compound, symmetry, functional, E_f [eV/atom]
rhombohedral SmH2Br, No. 166, r2SCAN+rVV10, -1.26